Computed values

formula; symmetry; system; functional; remark; result; experiment
Cs2CdZn3F12; R-3m; -; DFT-r2SCAN; -; "5p orbital population per Cs atom (occupied states) 6.0; barycentre of the filled part of the Cs 5p band referenced to the Fermi energy -5.10 eV; 4d orbital population per Cd atom (occupied states) 9.9; barycentre of the filled part of the Cd 4d band referenced to the Fermi energy -5.24 eV; 3d orbital population per Zn atom (occupied states) 9.7; barycentre of the filled part of the Zn 3d band referenced to the Fermi energy -4.13 eV"; -
MgTiNb; Cmme, orthorhombic; -; DFT-r2SCAN; -; largest sphere-integrated spin magnetic moment 0.72 μ_B; -
KCuHfTeSe2; P21/m, monoclinic; -; r2SCAN+rVV10; -; "mean Bader atomic volume of potassium 20.8 Å^3; mean Bader atomic volume of copper 14.3 Å^3; mean Bader atomic volume of hafnium 13.6 Å^3; mean Bader atomic volume of tellurium 39.8 Å^3; mean Bader atomic volume of selenium 32.8 Å^3"; -
ZrV2N3; P4/nmm, tetragonal; constrained to the ZrTi2N3 lattice; DFT-r2SCAN; -; electronic density of states near the Fermi level (within about 0.4 eV) 0.737 states/eV per atom; -
MnF2; Pa-3; -; r2SCAN+U; -; "manganese electric field gradient (Vzz) 3.90 ×10²¹ V/m²; η of the EFG at Mn 0.00; abs(CQ) for Mn 31.1 MHz; Mn NQR frequency ν_NQR (highest line) 9.34 MHz; fluorine electric field gradient (Vzz) -5.50 ×10²¹ V/m²; η of the EFG at F 0.01"; -
MgAg4; I4/m, tetragonal; -; DFT-r2SCAN; -; "mean Bader atomic volume of magnesium 6.2 Å^3; mean Bader atomic volume of silver 20.2 Å^3"; -
amorphous As–Sb–Se (18 at.% As, 27 at.% Sb and 55 at.% Se); -; -; r2SCAN+rVV10; "a learned potential made the glass; this method failed its lab check; its conductivities tend to be low"; "AF thermal conductivity at room temperature 0.161 W/(m K); thermal diffusivity (300 K) 0.120 mm²/s"; -
ThZr2F12; C2/m, monoclinic; CB electrons; r2SCAN + SOC; -; "thermopower at 600 K for a doping level of 1e+18 cm⁻³ -700 μV/K; thermopower at 600 K for a doping level of 1e+19 cm⁻³ -502 μV/K; thermopower at 600 K for a doping level of 1e+20 cm⁻³ -304 μV/K; thermopower at 600 K for a doping level of 1e+21 cm⁻³ -109 μV/K"; -
Pd5HgS; P4/mmm; -; DFT-r2SCAN; -; bulk modulus K 154 GPa; -
Y4NCl6; Pbam, orthorhombic; -; DFT-HSE06; -; theoretical VBM–CBM gap 0.00 eV; -
InGeAsS; P3m1, trigonal; -; DFT-r2SCAN; -; "Kurtz–Perry effective second-harmonic generation coefficient dKP 69.1 pm/V; d_max for E(2ω) ∥ E(ω) 92.6 pm/V; Miller's ratio 0.128 pm/V"; -
CdGaPS; R3m, rhombohedral; -; r2SCAN with HSE06 band edges; -; "p-type doping limit above the VBM 0.44 eV; EC − EF at the n-type dopability limit -0.13 eV"; -
GaCrF6; R-3; -; r2SCAN+U; -; elastic constant C15 -3.7 GPa; -
FeTh2N3; Immm, orthorhombic; -; DFT-r2SCAN; -; cell volume per atom 14.7 Å³/atom; -
barium oxide; P63/mmc, hexagonal; -; r2SCAN+rVV10 and r2SCAN; -; "wavenumber of the most intense infrared band 259 cm⁻¹; IIR of the strongest band 799 km/mol; total infrared intensity 1256 km/mol; highest polar LO phonon frequency 431 cm⁻¹"; BaO (cubic, Fm-3m): zone-centre LO phonon 425 cm⁻¹
Mn7GeN2; P4/mmm, tetragonal; -; DFT-r2SCAN; -; magnetization M 0.26 μB/atom; -
LiTbGe; P-62m, hexagonal; dilute limit of Cr doping; DFT-r2SCAN; "it replaces Li; 4f moments left out"; "ΔH_sol at saturation 0.18 eV; relaxation volume ΔV_rel 0.5 Å³ per solute atom; magnetic moment of the solute atom 3.7 μ_B"; -
Hf2Ir3CuSi4; P-4m2; -; HSEsol; -; electronic density of states near the Fermi level (within about 0.2 eV) 0.335 states/eV per atom; -
Cd2B9N9; P-6, hexagonal; -; DFT-r2SCAN; -; magnetization M 0.00 μB/atom; -
FrEuCl3; I4/mcm; -; r2SCAN+rVV10; -; "E_hull 0.0 meV per atom; density 4.61 g cm⁻³; heat of formation with spin-orbit effects included -2.610 eV atom⁻¹"; -
defect chalcopyrite HgAl2Se4; -; vacant aluminum site (VAl), 2b site (0, 0, 0.5); r2SCAN with HSE06 band edges; further charges may be stable; "(2-/3-) charge transition level above the VBM 1.92 eV; (2-/3-) charge transition level below the CBM 0.49 eV"; -
Ca2Cu3ZnSn4; P-4m2, tetragonal; -; DFT-r2SCAN; -; "Im ε_inter at ħω = 0.5 eV 49; Im ε_inter at ħω = 0.75 eV 26; Im ε_inter at ħω = 1 eV 17; Im ε_inter at ħω = 1.25 eV 13; Im ε_inter at ħω = 1.5 eV 16; Im ε_inter at ħω = 2 eV 12"; -
Ni9Rh2Cu; P4/mmm; -; DFT-r2SCAN; -; cell volume per atom 11.3 Å³/atom; -
CsNdNb2O7; P4/mmm, tetragonal; -; DFT-r2SCAN; "has imaginary modes; without LO-TO splitting"; maximum zone-center phonon frequency (no LO-TO splitting) 929 cm⁻¹; -